Compound; Space group; Functional; Result
TiMgGa; P6_3/mmc; HSE06; cell volume V (6 atoms) 101.7 Å³
Cd3Pb2Se3TeS; Cm; r²SCAN; "cell volume V (Z = 2) 657.0 Å³; volume per atom 32.85 Å³"
ordered Cs0.25K0.25Rb0.5MgP; I4mm; vdW-DF2; "cell volume V 681.9 Å³; number of atoms in the cell 24; volume per atom 28.41 Å³"
Ba5In2Sn5; C2/m; r²SCAN; "cell volume V (Z = 2) 878.4 Å³; volume per atom 36.60 Å³"